PBEsol+DMFT predicts that ZrMo₃S₅Te₃ (P3m1, trigonal) has an electronic specific heat coefficient Cel/T of 15.90 mJ/(mol K²).
PBEsol+DMFT predicts that the (010) surface of RuNi4 (Immm) (3.5 Å film) has an electronic specific heat coefficient Cel/T of 56.15 mJ/(mol K²).